DFT results

LaAuGa6 [P4/mmm, #123] was studied in GGA-PBEsol, where its minimum optical phonon frequency ω_min at the Γ point (imaginary modes negative) equals 45.14 cm-1.
A neutral Ba vacancy in Ba3N [P63/mcm] (Ba-rich) was studied in r²SCAN+rVV10, where its energy of formation with atoms fixed at their unrelaxed positions equals 2.01 eV.